Mg1 Pt8 Rh2 (C2/m) by DFT (r2SCAN) -> energy of formation -0.23 eV/atom